Simulation summary

crystal  functional  rms displacement at 298 K (Li, a) [Å]  rms displacement at 298 K (Li, b) [Å]  rms displacement at 298 K (Li, c) [Å]  rms displacement at 298 K (Fe, a) [Å]  rms displacement at 298 K (Fe, b) [Å]  rms displacement at 298 K (Fe, c) [Å]
βII-lithium iron silicate  r²SCAN+U  0.100  0.099  0.108  0.075  0.091  0.097